Computed values

Mg5Sb in Cmmm, orthorhombic; DFT (r2SCAN); second-order elastic constant C11 62.2 GPa; second-order elastic constant C12 32.3 GPa; second-order elastic constant C13 38.8 GPa; second-order elastic constant C22 67.0 GPa; second-order elastic constant C23 33.9 GPa; second-order elastic constant C33 58.3 GPa
Sn(PF6)F in P1; r²SCAN+rVV10; second-order elastic constant C45 3.1 GPa; second-order elastic constant C46 3.0 GPa; second-order elastic constant C56 1.1 GPa